Compound & Symmetry & Method & Result \\
\hline
Sc2RhIn8 & #123 & r²SCAN & Sc 3d partial density of states at the Fermi level per eV per Sc atom 0.58; Rh 4d partial density of states at the Fermi level per eV per Rh atom 0.38; In 5s partial density of states at the Fermi level per eV per In atom 0.069; In 5p partial density of states at the Fermi level per eV per In atom 0.20 \\
La3Sn4Ge2 & C2/m & HSE & Debye temperature from elastic wave velocities 232.2 K \\
F-43m AlSb(110) on Fm-3m CaF2(110) & - & r2SCAN+rVV10 & ideal work of separation 0.57 J m-2; minimum distance across the interface d_min 1.76 Å; interfacial dipole energy 1.98 eV \\
Y5Ga & #123 & SevenNet-0 (machine-learned potential) & volume 29.7 Å³/atom \\